{"formula": "hexagonal KNbO2", "sg": "P6_3/mmc", "xc": "HSE", "computed direct gap Eg^dir [eV]": 2.27}
{"formula": "GdAu2In7", "sg": "I4/mmm", "xc": "r²SCAN", "ρ [g cm⁻³]": 9.33, "E_compound − E_competing phases [meV per atom]": 28, "cohesive energy [eV per atom]": 3.14, "density of states at the Fermi energy [per eV per atom]": 0.37}